Compound; Space group; Case; Functional; Remark; Result; observed
Sc2Se3; R-3; -; r2SCAN meta-GGA; -; formation enthalpy -2.0 eV atom⁻¹; -
Au2EuLi2; P-3m1; -; DFT (PBE); -; "ρ 7.86 g/cm3; E_compound − E_competing phases 124 meV/atom; atomisation energy per atom 2.74 eV atom⁻¹; DOS at the Fermi level 0.59 per eV per atom"; -
AgBaGe; P6_3/mmc; -; DFT (PBE); -; magnetization M 0.0 μB per atom; -
MoWC2; R-3m; -; PET-MAD-S 1.6 (machine-learned potential); -; average volume per atom 10 Å3/atom; -
BHf; Cmcm; -; r2SCAN+rVV10; -; "ρ 12.26 g/cm3; E_compound − E_competing phases 23 meV/atom; atomisation energy per atom 7.29 eV atom⁻¹; DOS at the Fermi level 0.39 per eV per atom"; BHf (phase not stated): density = 12.8 g/cm³
Ca2Fe2Mo3O9; Cm; -; r2SCAN+U; -; magnetization M 0.0 μB per atom; -
CGeTi2 MAX phase; -; at 3 GPa; r2SCAN meta-GGA; -; electronic density of states near the Fermi level (within about 0.2 eV) 0.385 states/eV per atom; -
F8Sc2Sn; Cmcm; -; r2SCAN+rVV10; -; "ρ 3.98 g/cm3; E_compound − E_competing phases 29 meV/atom; atomisation energy per atom 5.48 eV atom⁻¹"; -
S3Tm2; Pnma; -; r2SCAN meta-GGA; 4f moments left out; magnetization M 0.0 μB per atom; -
Al; I4/mmm; -; rSCAN; -; electronic density of states near the Fermi level (within about 0.4 eV) 0.358 states/eV per atom; -
ordered GaSb0.25As0.75; P-43m; -; DFT (PBE); -; average volume per atom 25 Å3/atom; -
NaV2ReO9; P4/n; -; r2SCAN meta-GGA; without LO-TO splitting; highest optical phonon frequency at Γ 1108 1/cm; -
As4Sr3Zn3; I-43d; -; r2SCAN+rVV10; without LO-TO splitting; highest optical phonon frequency at Γ 208 1/cm; -
B2 RuTi; Pm-3m; +1% biaxial strain in the (001) plane, other dimensions held; MACE-MPA-0 (machine-learned potential); without LO-TO splitting; highest optical phonon frequency at Γ 199 1/cm; -
AsPb2; P-3m1; -; r2SCAN+rVV10; -; magnetization M 0.0 μB per atom; -
Sr2AgO2Br; R-3m; (10-14) surface; r2SCAN+rVV10; -; surface ionization potential 4.4 eV; -
NbO4Tb; C2/m; -; r2SCAN meta-GGA; -; "ρ 5.67 g/cm3; E_compound − E_competing phases 123 meV/atom"; -
AcBrTe; P4/nmm; -; r2SCAN meta-GGA; -; average volume per atom 34 Å3/atom; -
CoNiSi2Ge2; P4/mmm; 2 + 2 superlattice; DFT (PBEsol); -; formation enthalpy -0.4 eV atom⁻¹; -
Ba4Pb3; I-43d; -; r2SCAN+rVV10; -; "ρ 6.58 g/cm3; E_compound − E_competing phases 173 meV/atom; atomisation energy per atom 3.20 eV atom⁻¹; DOS at the Fermi level 1.16 per eV per atom"; -
Cd2O6TeZn; R3; -; r2SCAN meta-GGA; -; me* 0.24 m0; -
Ca3O6U; P2_1/c; -; HSE06 hybrid DFT; -; calculated Eg (direct) 4.11 eV; -
BrO3Rb; R3m; on the lattice of CsO3Br; r2SCAN meta-GGA; -; calculated band gap 4.6 eV; -
LiMnSb; F-43m; -; HSE06 hybrid DFT; -; calculated Eg (direct) 1.49 eV; -